compound & symmetry & system & functional & result & measured \\
\hline
HfZrCAs & P4/mmm & - & DFT-PBEsol & density ρ 9.182 g cm⁻³; mean nearest-neighbour distance 2.525 Å; cell length a 3.573 Å; c 5.051 Å; mean As-site bond distance (CN = 6) 2.526 Å & - \\
BaZnPF & P4/nmm & - & DFT-r2SCAN & density ρ 5.15 g cm⁻³; E$_{hull}$ (compound itself excluded from the hull) -14 meV per atom; cohesive energy (E$_{coh}$) 4.05 eV atom⁻¹ & - \\
LuB$_3$C$_3$ & R$\bar{3}$c & - & DFT-r2SCAN & density ρ 5.28 g cm⁻³; cohesive energy (E$_{coh}$) 6.86 eV atom⁻¹; density of states at the Fermi energy 0.053 per eV per atom & - \\
Re$_5$Al$_4$Si$_6$ & I4 & - & DFT-r2SCAN & density ρ 10.02 g cm⁻³; E$_{hull}$ (compound itself excluded from the hull) 45 meV per atom; cohesive energy (E$_{coh}$) 5.79 eV atom⁻¹; density of states at the Fermi energy 0.14 per eV per atom & - \\
KCaBr$_2$Cl & Cmcm & - & r2SCAN+rVV10 & density ρ 3.06 g cm⁻³; E$_{hull}$ (compound itself excluded from the hull) -8 meV per atom; cohesive energy (E$_{coh}$) 3.84 eV atom⁻¹ & - \\
FeVO(AsO$_4$) & C2/c & - & r2SCAN+U & density ρ 4.54 g cm⁻³ & - \\
Eu$_2$O$_2$I & I4/mmm & - & DFT-PBE & density ρ 6.59 g cm⁻³; cohesive energy (E$_{coh}$) 4.94 eV atom⁻¹; density of states at the Fermi energy 2.10 per eV per atom & - \\
NaLiBaZn & P4mm & - & DFT-r2SCAN & density ρ 3.07 g cm⁻³; E$_{hull}$ (compound itself excluded from the hull) 97 meV per atom; cohesive energy (E$_{coh}$) 1.56 eV atom⁻¹; density of states at the Fermi energy 0.36 per eV per atom & - \\
LaPdGe & P63/mmc & - & DFT-PBE & density ρ 7.54 g cm⁻³; E$_{hull}$ (compound itself excluded from the hull) 38 meV per atom; cohesive energy (E$_{coh}$) 4.81 eV atom⁻¹; density of states at the Fermi energy 1.19 per eV per atom & - \\
CrF$_3$·H$_2$O & Cmcm & - & DFT-PBE & density ρ 2.70 g cm⁻³; E$_{hull}$ (compound itself excluded from the hull) 41 meV per atom; cohesive energy (E$_{coh}$) 4.10 eV atom⁻¹ & - \\
Sn$_3$Si$_2$C$_4$Ge & P1 & - & DFT-PBE & density ρ 5.676 g cm⁻³; mean nearest-neighbour distance 2.057 Å; cell length a 5.015 Å; unit-cell parameter b 6.001 Å; c 6.167 Å; average distance from Si to its 3 nearest neighbors 1.945 Å & - \\
Y2Mo10Rh3 & I4/mmm & - & DFT-PBEsol & density ρ 9.84 g cm⁻³; density of states at the Fermi energy 1.00 per eV per atom & - \\
Tl2BaPbSe4 & I222 & - & r2SCAN+rVV10 & density ρ 7.70 g cm⁻³; E$_{hull}$ (compound itself excluded from the hull) 38 meV per atom; cohesive energy (E$_{coh}$) 3.52 eV atom⁻¹ & - \\
aluminum oxybromide & Pmmn & - & r2SCAN+rVV10 & density ρ 4.15 g cm⁻³; E$_{hull}$ (compound itself excluded from the hull) 50 meV per atom; cohesive energy (E$_{coh}$) 5.07 eV atom⁻¹ & - \\
AuI$_2$Cl & P4$_1$2$_1$2 & no spin & r2SCAN+rVV10 & density ρ 6.25 g cm⁻³; cohesive energy (E$_{coh}$) 2.19 eV atom⁻¹ & - \\
LaPt$_5$ & P6/mmm & - & DFT-r2SCAN & density ρ 16.52 g cm⁻³; E$_{hull}$ (compound itself excluded from the hull) -109 meV per atom; cohesive energy (E$_{coh}$) 6.22 eV atom⁻¹; density of states at the Fermi energy 0.65 per eV per atom & - \\
PaB$_4$ & P4/mbm & - & DFT-r2SCAN & density ρ 9.02 g cm⁻³; cohesive energy (E$_{coh}$) 6.87 eV atom⁻¹; density of states at the Fermi energy 0.467 per eV per atom & - \\
LuBiF$_6$ & P$\bar{6}$ & - & DFT-r2SCAN & density ρ 7.46 g cm⁻³; cohesive energy (E$_{coh}$) 4.96 eV atom⁻¹ & - \\
LiYRuH$_6$ & F$\bar{4}$3m & - & DFT-r2SCAN & density ρ 4.21 g cm⁻³; E$_{hull}$ (compound itself excluded from the hull) -116 meV per atom; cohesive energy (E$_{coh}$) 3.51 eV atom⁻¹ & - \\
VS & P63/mmc & - & DFT-r2SCAN & density ρ 4.40 g cm⁻³; cohesive energy (E$_{coh}$) 5.13 eV atom⁻¹ & density = 4.89 g/cm³ (hexagonal, theoretical density) \\
TaB2 & R-3m & - & DFT-r2SCAN & density ρ 11.89 g cm⁻³; E$_{hull}$ (compound itself excluded from the hull) 43 meV per atom; cohesive energy (E$_{coh}$) 7.48 eV atom⁻¹; density of states at the Fermi energy 0.24 per eV per atom & TaB2 (P6/mmm): cohesive energy = 502.9 kcal/mol, or 7.269 eV per atom (derived from formation enthalpy at 298 K); TaB2 (hexagonal, P6/mmm): density = 12.54 g/cm³ (theoretical density from lattice) \\
SrCu$_3$O$_4$ & Pm$\bar{3}$n & no spin & DFT-PBE & density ρ 6.04 g cm⁻³; cohesive energy (E$_{coh}$) 4.18 eV atom⁻¹; density of states at the Fermi energy 0.44 per eV per atom & - \\
KPt4SiAs2 & P4/mmm & - & DFT-r2SCAN & density ρ 10.42 g cm⁻³; cohesive energy (E$_{coh}$) 4.85 eV atom⁻¹; density of states at the Fermi energy 0.39 per eV per atom & - \\
cerium oxyfluoride & P4/nmm & - & DFT-r2SCAN & density ρ 6.25 g cm⁻³; E$_{hull}$ (compound itself excluded from the hull) 28 meV per atom; cohesive energy (E$_{coh}$) 6.61 eV atom⁻¹ & - \\
ditantalum hydride & R3 & - & DFT-r2SCAN & density ρ 15.31 g cm⁻³; E$_{hull}$ (compound itself excluded from the hull) 117 meV per atom; cohesive energy (E$_{coh}$) 6.15 eV atom⁻¹; density of states at the Fermi energy 0.37 per eV per atom & - \\
Li$_3$Nb$_2$B$_6$ & P$\bar{6}$m2 & - & DFT-r2SCAN & density ρ 3.61 g cm⁻³; cohesive energy (E$_{coh}$) 5.50 eV atom⁻¹; density of states at the Fermi energy 0.27 per eV per atom & - \\
MoP$_2$O$_7$ & P2$_1$ & - & DFT-r2SCAN & density ρ 3.21 g cm⁻³; E$_{hull}$ (compound itself excluded from the hull) 28 meV per atom; cohesive energy (E$_{coh}$) 5.44 eV atom⁻¹ & - \\
manganese tribromide & P$\bar{1}$ & - & r2SCAN+rVV10 & density ρ 4.48 g cm⁻³; E$_{hull}$ (compound itself excluded from the hull) -29 meV per atom; cohesive energy (E$_{coh}$) 2.92 eV atom⁻¹ & - \\
Li$_5$GeAs$_3$ & Imm2 & - & DFT-r2SCAN & density ρ 3.37 g cm⁻³; E$_{hull}$ (compound itself excluded from the hull) -19 meV per atom; cohesive energy (E$_{coh}$) 2.91 eV atom⁻¹ & Li5GeAs3 (Fm-3m): density = 3.27 g/cm³ (x-ray density) \\
Th$_2$Re$_3$Mn & P6$_3$/mmc & - & DFT-r2SCAN & density ρ 15.15 g cm⁻³; E$_{hull}$ (compound itself excluded from the hull) -58 meV per atom; cohesive energy (E$_{coh}$) 6.41 eV atom⁻¹; density of states at the Fermi energy 0.59 per eV per atom & - \\
Gd$_2$Co$_3$Ga & R$\bar{3}$m & - & DFT-r2SCAN & density ρ 9.16 g cm⁻³; E$_{hull}$ (compound itself excluded from the hull) 61 meV per atom; cohesive energy (E$_{coh}$) 4.41 eV atom⁻¹; density of states at the Fermi energy 0.58 per eV per atom & - \\
L10 TiRh & - & - & DFT-r2SCAN & density ρ 8.51 g cm⁻³; E$_{hull}$ (compound itself excluded from the hull) 25 meV per atom; cohesive energy (E$_{coh}$) 5.85 eV atom⁻¹; density of states at the Fermi energy 1.23 per eV per atom & TiRh (phase not stated): density = 8.31 g/cm³ \\